Compound; Space group; Functional; Result
LiLaCdAs2; Pmmm, no. 47; PBEsol; "cell volume 105.7 Å³; number of formula units Z 1; volume per atom 21.14 Å³"
Ni4As3Se2; R3m, no. 160; PBEsol; "cell volume (hexagonal axes) 414.7 Å³; number of formula units Z 3"
Mg6IrBi2; P-62m, no. 189; r2SCAN; "cell volume 205.7 Å³; number of formula units Z 1; volume per atom 22.85 Å³"
RbK2H2F; I4/mmm, no. 139; optB88-vdW; cell volume (Z = 2) 256.4 Å³
Nb2GaC; R-3m, no. 166; PBEsol; "cell volume (hexagonal axes, 12 atoms) 171.2 Å³; volume per atom 14.27 Å³"
GdCd2Sn; P4/mmm, no. 123; r2SCAN; "cell volume (4 atoms) 96.56 Å³; volume per atom 24.14 Å³"
cubic PbF2; -; rSCAN; "cell volume 204.4 Å³; number of atoms in the cell 12"
MgCuAs; P4/nmm; r2SCAN; "cell volume 98.35 Å³; number of formula units Z 2; volume per atom 16.39 Å³"
CsGaTe2; C2/c; r²SCAN+rVV10; "cell volume 2490 Å³; number of atoms in the cell 64; volume per atom 38.91 Å³"
TiTa5; P2/m; EAM (force field); "cell volume 107.7 Å³; number of atoms in the cell 6"
Sc3O5; P-1; r2SCAN; cell volume (Z = 10) 931.2 Å³
Cs2KAlH6; Fm-3m; LDA; "cell volume (Z = 4) 626.2 Å³; volume per atom 15.65 Å³"
Ba3SrTa2O9; P-3m1, no. 164; r2SCAN; "cell volume 233.9 Å³; number of atoms in the cell 15; volume per atom 15.60 Å³"
HfCuAl; P4/nmm, no. 129; AM05; "cell volume 97.77 Å³; number of atoms in the cell 6; volume per atom 16.29 Å³"
BaAg2VTeS2Se; P1, no. 1; PBEsol; cell volume (8 atoms) 203.2 Å³
Na3Al3(PO4)4; P21/c, no. 14; r2SCAN; cell volume (52 atoms) 614.1 Å³